Computed values

CsFeMo2O8 (P-3m1) | r2SCAN+U | hole mass (in the ab plane) 4.2 m_e
orthorhombic ytterbium uranium telluride (YbUTe4) (Imm2) | r2SCAN+rVV10 | formation energy -1.15 eV/atom
MgSn2HgS4 (P2/m) | DFT (PBEsol) | elastic Debye temperature 224.2 K
tetragonal strontium magnesium gallium nitride (SrMg2Ga2N4) (P4/m) | TASK | theoretical excess of the least direct gap over the band gap in TASK 0.00 eV
triclinic Na6Co(SO4)4·4H2O (P-1) | r2SCAN+U shifted to the HSE06 gap | refractive index at 589 nm (at 28° from b) 1.53 | refractive index at 589 nm (at 41° from a) 1.54 | refractive index at 589 nm (nearly perpendicular to the ab plane) 1.56
monoclinic SmBi2TiNbO9 (P2_1) | HSEsol | static dielectric constant 59.7
tetragonal Ba2ZrTe2S2 (I4/mmm) | r2SCAN+rVV10 | electron effective mass 0.31 m_e
monoclinic MnGaTeO6 (C2/c) | r2SCAN+U | electrons per atom (filled shells, Te 5s) 0.7 | band centre from the valence band top (filled shells, Te 5s) -9.98 eV | electrons per atom (filled shells, Te 5p) 1.2 | band centre from the valence band top (filled shells, Te 5p) -5.88 eV | electrons per atom (filled shells, O 2p) 5.0 | band centre from the valence band top (filled shells, O 2p) -3.13 eV